Computed values

When titanium nitride (Ti5N4) in I4/m is calculated with phonons alone in PBEsol, at 300 K, the electron mean free path λ (300 K) is 3.4 nm.
We ran phonons alone in PBEsol, at 300 K on LaTe3 in Cmcm and found that its electron mean free path λ (300 K) is 6.6 nm.